Computed values

Ni9Ti2Hf (P6_3/mmc, hexagonal) / r2SCAN / computed energy gap 0.00 eV
Fe2NbTi3 (P4/mmm, tetragonal) / r2SCAN / average volume per atom 14.6 Å³/atom
SnAu2BaSb (I-4m2, tetragonal) / r2SCAN+rVV10 / ΔE_f -0.60 eV/atom
TiSrO3 (R-3c, rhombohedral), substitutional N impurity at the O site (NO) / r2SCAN with HSE06 band edges (remark: further charges may be stable; By its imaginary polar vibration the perfect crystal would distort at 0 K, and these numbers are for the undistorted form) / charge-state transition level (3+/2+) referenced to the VBM 1.13 eV / charge-state transition level (3+/2+) under the CBM 2.28 eV / charge-state transition level (2+/-) referenced to the VBM 1.48 eV / charge-state transition level (2+/-) under the CBM 1.92 eV
W(110) [Im-3m]/tetragonal ZnF2(110) junction / r2SCAN+rVV10 (remark: this method failed a lab check: work of separation) / work of separation (WoS) 0.993 J/m2
Si(111) with a WSi2 overlayer / r2SCAN with HSE06 band edges (remark: this method failed its lab check) / electron injection barrier 0.59 eV / hole injection barrier 0.53 eV [measured: WSi2 on Si: Schottky barrier for electrons 0.65 eV (single crystal, n-type, 4e15 cm-3 P; hexagonal WSi2 formed at 450 C, I-V), Schottky barrier for holes 0.43 eV (p-type Si)]
BiIn2AuSe2 (I-4m2, tetragonal) / LDA / average volume per atom 30.3 Å³/atom
Sn2Pd2IrOsHf4AsTe (R3m, rhombohedral), (0001) slab / r2SCAN (remark: may be polar) / specific surface energy 1.51 J/m2
SrLiGe2 (Pnma, orthorhombic) / r2SCAN / g(E_F) 0.25 per eV per atom
Y3LaO6 (C2, monoclinic) / r2SCAN / pressure derivative of the highest mode frequency 5.5 cm-1/GPa / Grüneisen parameter of the highest-frequency mode 1.31 / minimum Grüneisen coefficient of vibrational modes with wavenumbers of at least 50 cm-1 -0.6 / volumetric elastic modulus 139 GPa
MoInO3 (P-1, triclinic) / r2SCAN+U / average volume per atom 12.9 Å³/atom
LaOBr on BiTeCl / r2SCAN+rVV10 / E_b 9.07 meV/Å² / interlayer spacing 3.34 Å
Li2ZnSnSe4 (Pc), Li on Zn's site / HSE06 / charge-state transition level (+/-) referenced to the VBM 0.56 eV / charge-state transition level (+/-) under the CBM 2.02 eV
NiPt2Pd3Ge3 (Pm, monoclinic), substitutional Si impurity at the Pt site (SiPt) (4-fold site), 1/8 substitution / r2SCAN / substitutional energy 2.28 eV
Mn4La2Ba2O11 (Cmmm, orthorhombic), calculated at 300 K / r2SCAN+U / upper cut-off frequency enclosing 50% of the integrated spectral thermal conductivity κ(ω) 59 cm-1 / upper cut-off frequency enclosing 90% of the integrated spectral thermal conductivity κ(ω) 253 cm-1
PaRbCl5 (C2/c, monoclinic) / r2SCAN+rVV10 / energy above the convex hull 59 meV/atom / energy of cohesion 4.32 eV/atom / ρ 3.73 g/cm3 / E_form (SOC) -2.280 eV/atom
PHSF2 (P21/c) / r2SCAN+rVV10 / energy above the convex hull 15 meV/atom / energy of cohesion 3.61 eV/atom / ρ 2.15 g/cm3
Pm-3n W(100) on P63/mmc BN(0001) / r2SCAN+rVV10 / minimum atom–atom distance between film and substrate 2.66 Å / interfacial dipole shift 1.27 eV
PbTiO3/LaScO3 interface grown on PrScO3(001) / a dielectric-dependent hybrid + SOC / VBO (first layer relative to the second layer) 1.178 eV / computed bandgap of the first layer 2.304 eV / computed bandgap of the second layer 6.182 eV
WLa3O7 (P2_1/m, monoclinic) / r2SCAN+U / average volume per atom 14.9 Å³/atom
Al4CuNi3Y2 (P-4m2, tetragonal) / r2SCAN / absorption cross section per unit volume of a small sphere in water from 400 to 700 nm 27 μm²/μm³ / absorption cross section per unit volume of a small sphere in water from 700 to 1350 nm 5.5 μm²/μm³
SnSrS2 (P2_1/c, monoclinic) / r2SCAN+rVV10 / computed direct gap E_g^dir 1.73 eV / computed fundamental gap including spin–orbit effects 1.52 eV
AlZn2AuCa (Imm2, orthorhombic) / r2SCAN / Bader volume averaged over Ca sites 14.2 Å³ / Bader volume averaged over Au sites 31.3 Å³ / Bader volume averaged over Zn sites 19.4 Å³ / Bader volume averaged over Al sites 12.6 Å³
W7Mo5 (Cmmm), neutral Mo-on-W antisite (site 2 of 3), 24-atom cell, Mo-rich / PET-OMat-S (machine-learned potential) / formation energy E_f -0.01 eV
Mn2CdRb3Cl9 (P-3m1, trigonal) / r2SCAN+U+rVV10 / splitting between the top valence band and the next same-spin band 0.00 eV
Sn3S4 (C2/m) / r2SCAN+rVV10 and r2SCAN / electron Fröhlich parameter α_e 0.629 / polaron binding energy E_pol (electron) 16 meV / effective mass of the electron polaron 0.23 m_e / α_h 0.741 / h⁺ polaron binding energy 19 meV / effective mass of the hole polaron 0.34 m_e
HfIn3Y3Te8 (R-3m, rhombohedral) / r2SCAN+rVV10 / ΔE_f -1.09 eV/atom
GaRb3S3 (C2/m, monoclinic) / r2SCAN+rVV10 / Bader volume averaged over Rb sites 29.3 Å³ / Bader volume averaged over Ga sites 13.0 Å³ / Bader volume averaged over S sites 37.6 Å³
Zn13Rh (C2/m, monoclinic), (100) slab, terminated by Zn over 2 Zn / r2SCAN / E_vac − E_F 4.35 eV
Pt5RhMn2 (Pbam, orthorhombic) / r2SCAN / site-resolved magnetic moment (Mn) 4.02 μB / site-resolved magnetic moment (Rh) 0.13 μB
cubic PrHg(100)/monoclinic InGa3N4(010) [wurtzite (11-20)] junction / r2SCAN+rVV10 / minimum atom–atom distance between film and substrate 2.25 Å / interfacial dipole shift -1.45 eV
Dy2Tl (Pmmn) / r2SCAN (remark: metallic, and in good metals electrons carry most of the heat) / B/G 2.12 / longitudinal acoustic velocity 3.03 km/s / sound velocity v_T (shear mode) 1.63 km/s / Debye sound velocity v_D 1.82 km/s / Debye temperature 179 K / κ_L,min 0.38 W m-1 K-1